HSE06 predicts that Hg₃Te₂O₄F₄ (space group P-1) has a volume of the unit cell of 276.8 Å³ and a number of atoms in the cell of 13.